r2SCAN meta-GGA predicts that Y3Mg2Zr2 (Cmmm) has a volume of the conventional unit cell (14 atoms) of 385.6 Å³ and a volume per atom of 27.54 Å³.
DFT (PBEsol) gives Ba2CdTeO6 (R-3) a volume of the conventional unit cell (hexagonal axes, Z = 3) of 435.2 Å³.
r2SCAN+rVV10 predicts that TaOF3 (Immm) has a volume of the conventional unit cell (10 atoms) of 125.5 Å³.
DFT (PBE) gives Fe2CoB (I-4) a volume of the conventional unit cell of 306.2 Å³ and a number of atoms in the cell of 32.
r2SCAN meta-GGA predicts that Sr3Ta4O12F2 (R-3m) has a volume of the conventional unit cell (hexagonal axes, 63 atoms) of 883.9 Å³.
r2SCAN meta-GGA gives YSc2Pb4 (Immm) a volume of the conventional unit cell (14 atoms) of 389.5 Å³.
r2SCAN+rVV10 gives orthorhombic TlBr a volume of the conventional unit cell of 261.4 Å³, a number of formula units Z of 4 and a volume per atom of 32.68 Å³.
r2SCAN meta-GGA predicts that Pb2SnF6 (Aem2) has a volume of the conventional unit cell of 614.2 Å³ and a number of formula units Z of 4.
r2SCAN+rVV10 predicts that Hg5Te4S (P3m1) has a volume of the conventional unit cell (20 atoms) of 657.6 Å³.
r2SCAN meta-GGA predicts that Ti2PtSi2 (P4/mbm) has a volume of the conventional unit cell (Z = 2) of 146.9 Å³.
PET-OMat-S (machine-learned potential) gives URhSn (P-62m) a volume of the conventional unit cell of 190.8 Å³ and a number of atoms in the cell of 9.
r2SCAN+D3(BJ) predicts that TiRu7 (P-6m2) has a volume of the conventional unit cell (8 atoms) of 109.0 Å³.
r2SCAN meta-GGA predicts that Ti3Sn (Pm-3m) has a volume of the conventional unit cell (4 atoms) of 73.68 Å³.
r2SCAN meta-GGA predicts that RuCo2Ni3Al6 (Pmm2) has a volume of the conventional unit cell of 143.3 Å³ and a number of formula units Z of 1.
r2SCAN meta-GGA gives TaNb3N4O4 (P1) a volume of the conventional unit cell of 128.4 Å³ and a number of formula units Z of 1.
r2SCAN meta-GGA predicts that SrTl3 (P63/mmc) has a volume of the conventional unit cell (8 atoms) of 242.2 Å³.
r2SCAN meta-GGA gives Ta3MoCo2 (Fmm2) a volume of the conventional unit cell of 358.3 Å³, a number of formula units Z of 4 and a volume per atom of 14.93 Å³.
DFT (PBE) gives TiRe2Si (Fm-3m) a volume of the conventional unit cell (Z = 4) of 226.9 Å³.
HSE06 hybrid DFT gives AlAs (Cmcm) a volume of the conventional unit cell (Z = 4) of 144.6 Å³.
r2SCAN meta-GGA gives La3BiO7 (Cmcm) a volume of the conventional unit cell (44 atoms) of 703.6 Å³.
r2SCAN meta-GGA gives ScZrN2 (I41/amd) a volume of the conventional unit cell of 187.0 Å³ and a number of atoms in the cell of 16.
r2SCAN+rVV10 predicts that Cs3MnS3 (Cmce) has a volume of the conventional unit cell of 1875 Å³ and a number of atoms in the cell of 56.
DFT (PBE) gives TaVSe5 (I4mm) a volume of the conventional unit cell of 529.6 Å³, a number of formula units Z of 2 and a volume per atom of 37.83 Å³.
rMS-RPBEl gives RbVN2 (I-42d) a volume of the conventional unit cell (16 atoms) of 289.5 Å³ and a volume per atom of 18.09 Å³.
r2SCAN meta-GGA predicts that TiCo2Cu (Fm-3m) has a volume of the conventional unit cell (Z = 4) of 194.1 Å³ and a volume per atom of 12.13 Å³.
DFT (PBEsol) predicts that RbKOsO2F4 (Cm) (remark: doubtful: two programs disagree under PBEsol) has a volume of the conventional unit cell (Z = 2) of 273.8 Å³.
EAM (force field) gives PtAuAl2 (Fm-3m) a volume of the conventional unit cell of 260.9 Å³ and a number of atoms in the cell of 16.
DFT-LDA gives Co2NiCu (Cm) a volume of the conventional unit cell of 82.00 Å³, a number of atoms in the cell of 8 and a volume per atom of 10.25 Å³.
PET-OMat-S (machine-learned potential) predicts that C2Si (P3m1) has a volume of the conventional unit cell of 54.02 Å³ and a number of atoms in the cell of 6.
PET-MAD-S 1.6 (machine-learned potential) predicts that PtGa2 (I4/mcm) has a volume of the conventional unit cell of 195.4 Å³ and a number of atoms in the cell of 12.
MACE-MPA-0 (machine-learned potential) predicts that Ba2TiNbO6 (Fm-3m) has a volume of the conventional unit cell of 551.8 Å³ and a number of atoms in the cell of 40.
r2SCAN meta-GGA predicts that SnSSe (I212121) has a volume of the conventional unit cell of 369.8 Å³ and a number of formula units Z of 4.